DFT results

According to MACE-MPA-0 (machine-learned potential), TaRhCoAl (P4mm) has a conventional cell volume of 55.59 Å³ and a number of atoms in the cell of 4. At the MACE-MPA-0 (machine-learned potential) level, LaLuO$_{6}$Sc$_{2}$ (No. 146) shows a conventional cell volume (hexagonal axes, 30 atoms) of 438.5 Å³ and a volume per atom of 14.62 Å³. According to HSE06, BaCuSeF (P4/nmm) has a conventional cell volume of 165.4 Å³ and a number of atoms in the cell of 8. According to r2SCAN, CaYZnAl (F-43m) has a conventional cell volume (Z = 4) of 384.0 Å³. At the MACE-MPA-0 (machine-learned potential) level, Pt$_{3}$VZn$_{2}$ (No. 123) shows a conventional cell volume of 86.43 Å³ and a number of atoms in the cell of 6. At the r2SCAN level, BaNiSi2 (Cmcm) shows a conventional cell volume of 321.0 Å³ and a number of atoms in the cell of 16. According to PBEsol+D3, CSi (No. 65) has a conventional cell volume of 116.3 Å³ and a number of atoms in the cell of 8. According to PBEsol, Ba3Sr3BiSb2Cl3 (Cm) has a conventional cell volume (24 atoms) of 864.3 Å³. At the PBE+D3(BJ) level, F$_{4}$H$_{4}$InN (No. 140) shows a conventional cell volume (40 atoms) of 434.3 Å³. According to r2SCAN, Pd2VGa (I4/mmm) has a conventional cell volume (8 atoms) of 116.2 Å³. According to r2SCAN, Co$_{2}$NiP$_{6}$Si$_{3}$ (No. 5) has a conventional cell volume (24 atoms) of 397.1 Å³ and a volume per atom of 16.55 Å³. According to r2SCAN+U+rVV10, Cr$_{4}$F$_{12}$Na$_{3}$ (No. 148) has a conventional cell volume (hexagonal axes) of 734.2 Å³ and a number of formula units Z of 3. At the r2SCAN level, AcRh2Ge (Cmcm) shows a conventional cell volume (16 atoms) of 329.0 Å³ and a volume per atom of 20.56 Å³. At the r2SCAN level, CuHfSe$_{3}$Tl (No. 63) shows a conventional cell volume of 572.2 Å³, a number of atoms in the cell of 24 and a volume per atom of 23.84 Å³. According to r2SCAN, BaMnP$_{2}$Rh (No. 129) has a conventional cell volume of 205.4 Å³, a number of atoms in the cell of 10 and a volume per atom of 20.54 Å³. According to SevenNet-0 (machine-learned potential), IrRu$_{3}$ (No. 25) has a conventional cell volume (4 atoms) of 56.54 Å³. At the PET-MAD-S 1.6 (machine-learned potential) level, PZn$_{7}$ (No. 225) shows a conventional cell volume of 458.9 Å³ and a number of atoms in the cell of 32. According to r2SCAN+rVV10, BrCl$_{2}$MgRb (No. 123) has a conventional cell volume of 131.4 Å³ and a number of formula units Z of 1. At the PBEsol level, Cu$_{5}$Sn (No. 65) shows a conventional cell volume (Z = 2) of 156.0 Å³. According to r2SCAN, Zr2NiGa3 (Cm) has a conventional cell volume of 198.8 Å³ and a number of formula units Z of 2. At the MEAM (force field) level, Cu$_{4}$Ni$_{3}$ (No. 12) shows a conventional cell volume of 163.3 Å³ and a number of atoms in the cell of 14. According to r2SCAN, LaNaO$_{6}$Pb$_{2}$ (No. 123) has a conventional cell volume of 149.9 Å³, a number of atoms in the cell of 10 and a volume per atom of 14.99 Å³. According to PET-OMat-S (machine-learned potential), Cu$_{3}$Ru$_{2}$ (No. 166) has a conventional cell volume (hexagonal axes) of 193.9 Å³ and a number of formula units Z of 3. According to r2SCAN+rVV10, C$_{24}$H$_{16}$O$_{4}$ (No. 5) has a conventional cell volume (88 atoms) of 791.1 Å³ and a volume per atom of 8.990 Å³.